Simulation summary

Calculations on CsSc4S6 (C2/m) with r2SCAN yield a γ (most stable face and termination) of 0.25 J/m².